First-principles data

[r2SCAN+rVV10] hexagonal RaMo3Te3 (P63/m, #176): unit cell volume = 375.9 Å³, number of atoms in the cell = 14
[PBEsol] rhombohedral Mg2BO3F (R-3c, #167): unit cell volume (hexagonal axes, Z = 6) = 670.7 Å³
[MACE-MPA-0 (machine-learned potential)] Fe4CoAs4 (I4/m): unit cell volume (18 atoms) = 254.7 Å³
[r2SCAN] hexagonal Mo3Ge2N2 (P-6m2, #187): unit cell volume (Z = 1) = 88.62 Å³
[r2SCAN] Ba3SrMg2Te2O12 (R3m): unit cell volume (hexagonal axes) = 790.2 Å³, number of formula units Z = 3, volume per atom = 13.17 Å³
[r2SCAN+rVV10] Cs2AgInCl6 double perovskite (Fm-3m): unit cell volume = 1132 Å³, number of atoms in the cell = 40, volume per atom = 28.31 Å³
[HISS] tetragonal ordered Mo0.25W0.75 (P4/mmm, #123): unit cell volume = 62.49 Å³, number of atoms in the cell = 4
[r2SCAN] tetragonal CoPd5Te (P4/mmm, #123): unit cell volume (7 atoms) = 116.1 Å³